First-principles data

tetragonal AgZn$_2$InS$_4$ (space group No. 121) by SevenNet-0 (machine-learned potential) => unit cell volume (16 atoms) 361.9 Å³
monoclinic Sb$_4$(P$_2$Se$_6$)$_3$ (space group No. 14) by r2SCAN+rVV10 => unit cell volume (Z = 2) 1500 Å³, volume per atom 26.79 Å³
orthorhombic Sc$_3$RuBr$_4$ (space group No. 62) by r2SCAN+rVV10 => unit cell volume 821.4 Å³, number of formula units Z 4
tetragonal KCuZnTe$_2$ (space group No. 119) by r²SCAN => unit cell volume (Z = 2) 272.9 Å³, volume per atom 27.29 Å³
monoclinic Zr$_3$Ga$_7$ (space group No. 12) by r²SCAN => unit cell volume (20 atoms) 349.5 Å³, volume per atom 17.47 Å³
BiTaSe4 (space group Cmmm) by PBE => unit cell volume 345.9 Å³, number of formula units Z 2
pyrite-type zinc diselenide (space group No. 205) by r2SCAN+rVV10 => unit cell volume 246.8 Å³, number of atoms in the cell 12
AgCuAlInTe4 (space group I-4) by PBEsol => unit cell volume 473.7 Å³, number of formula units Z 2, volume per atom 29.60 Å³
AlBiO4 (space group I-4) by MACE-MPA-0 (machine-learned potential) => unit cell volume (12 atoms) 236.1 Å³, volume per atom 19.68 Å³
orthorhombic TlGaPAs (space group No. 25) by PBEsol+D3 => unit cell volume (4 atoms) 97.63 Å³
monoclinic Li$_2$YSc$_3$S$_6$ (space group No. 12) by r²SCAN => unit cell volume (Z = 2) 442.3 Å³, volume per atom 18.43 Å³
orthorhombic BeC$_2$H$_6$ (space group No. 72) by r2SCAN+D3 => unit cell volume 259.9 Å³, number of formula units Z 4